Computed values

crystal, functional, separation work [J/m²], shortest nearest-neighbor distance across the interface [Å], dipole-induced potential shift at the interface [eV]
R3c LiTaO3(11-20) on P42/mnm GeO2(100), r2SCAN+rVV10, 2.58, 1.86, -2.16